Calculated properties

Crystal; Symmetry; Theory; Result
Ca2LaYAl4Si4; C2/m; PBEsol; volume of the unit cell (Z = 2) 510.2 Å³
Hg3Zn5Se8; P3m1; PET-OMat-S (machine-learned potential); "cell volume V 419.0 Å³; number of formula units Z 1"